SrCoRuO₅ in P2₁/c (temperature: 300) was studied in r²SCAN+U (remark: without scattering by spins), where its maximum directional κ_L at 300 K from the r2SCAN+U phonon Boltzmann transport equation equals 6.45 W/mK, its κ_l,avg (300 K, isotopically pure, BTE, r²SCAN+U) equals 4.63 W/mK, its κ_L along a at 300 K (BTE, r2SCAN+U) equals 6.39 W/mK, its lattice thermal conductivity along the b axis at 300 K (BTE, r2SCAN+U) equals 2.11 W/mK and its c-axis lattice thermal conductivity at 300 K from the Boltzmann transport equation with r2SCAN+U equals 5.35 W/mK.

Within strained cells' stresses (r²SCAN), KMo2O4 in P-1 (temperature: 900, bands: hse06, carriers: electrons, doping: 19) is found to have an input longitudinal modulus for the AMSET calculation of 159 GPa.

MnNi₃ in P6₃/mmc was studied in r2SCAN, where its density of states at the Fermi energy equals 0.65 per eV per atom.

KEuPdO3 in C2/m was studied in r2SCAN, where its linear pressure coefficient of E_g equals 1.3 meV/GPa, its calculated slope of E_g versus the natural logarithm of volume equals -0.09 eV, its calculated hydrostatic deformation potential of the lowest direct gap (dE/d ln V) equals -0.34 eV, its log-log slope of magnetic moment versus volume equals 0.10 and its bulk modulus of elasticity equals 70.5 GPa.

TaTe3 in P21/m was studied in r²SCAN+rVV10, where its DOS at the Fermi level (SOC included) equals 0.28 per eV per atom.

Within r2SCAN, Dy3AlC in Pm-3m is found to have a reflectivity (450 nm) of 56 %, a reflectivity (550 nm) of 47 %, a reflectivity (633 nm) of 46 % and a reflectivity (650 nm) of 45 %.

Sc₂Hf₃Al in Cmmm was studied in r2SCAN, where its Sc 3d orbital occupancy per atom equals 1.8, its Sc 3d-band center vs. E_F (occupied states) equals -1.21 eV, its Hf 5d orbital occupancy per atom equals 3.1, its Hf 5d-band center vs. E_F (occupied states) equals -1.32 eV, its Al 3p orbital occupancy per atom equals 2.6 and its Al 3p-band center vs. E_F (occupied states) equals -2.21 eV.

Within r2SCAN, SrSeO₃ (strontium selenite) in Pnma is found to have a Se 4p orbital occupancy per atom of 2.1, a barycentre of the filled part of the Se 4p band referenced to the valence band edge E_v of -4.69 eV, an O 2p orbital occupancy per atom of 5.0 and a barycentre of the filled part of the O 2p band referenced to the valence band edge E_v of -2.32 eV.